DFT results

Within r²SCAN, Al3 Ga2 Mg3 Pd1 (space group P-62m, #189) is found to have a unit cell volume of 159.5 Å³, a number of formula units Z of 1 and a volume per atom of 17.72 Å³.
Within r²SCAN, Cr1 Mn3 Se6 (space group R-3, #148) is found to have a unit cell volume (hexagonal axes) of 632.4 Å³ and a number of atoms in the cell of 30.
As2 Ru3 (space group P63/mmc, #194) was studied in r2SCAN+rVV10, where its unit cell volume (Z = 2) equals 144.7 Å³.
Zr2Re7N14 (space group Cmcm) was studied in r²SCAN, where its unit cell volume equals 1060 Å³, its number of formula units Z equals 4 and its volume per atom equals 11.52 Å³.
Within LDA, FeSi2 (space group Fm-3m) is found to have a unit cell volume of 149.9 Å³ and a number of atoms in the cell of 12.
K1 Na1 O1 (space group Pnma, #62) was studied in r²SCAN, where its unit cell volume (Z = 4) equals 188.3 Å³.
Within PET-OMAD-S (machine-learned potential), Bi3 Ga5 P1 Sb1 (space group R3m, #160) is found to have a unit cell volume (hexagonal axes) of 855.4 Å³ and a number of formula units Z of 3.
K1 O6 Se2 Y1 (space group Pnma, #62) was studied in r²SCAN, where its unit cell volume (40 atoms) equals 670.8 Å³.
Within MACE-MPA-0 (machine-learned potential), Cu2 Hg2 In2 S3 Te3 (space group P1, #1) is found to have a unit cell volume (12 atoms) of 339.7 Å³.
Ca1 Lu1 S2 (space group P4/mmm, #123) was studied in GGA-PBEsol, where its unit cell volume (Z = 1) equals 80.46 Å³.
Within HSE, Au6 Ca1 La2 (space group P6/mmm, #191) is found to have a unit cell volume (Z = 1) of 217.3 Å³ and a volume per atom of 24.14 Å³.
Within GGA-PBEsol, cesium dichloroiodate (space group P63/mmc, #194) is found to have a unit cell volume (8 atoms) of 411.5 Å³.